PET-OMat-S (machine-learned potential) gives TaV2SiC4 [P3m1] (+1% biaxial strain in the (10-10) plane) a lowest q = 0 optical phonon frequency ν_opt (minus sign if imaginary) of 63.05 1/cm.